DFT results

- AlBAs2 (P-4m2): DFT (PBEsol) compression modulus 96 GPa
- BeZnS2 (P3m1), -2% uniaxial strain along [0001]: DFT (PBEsol) compression modulus 90 GPa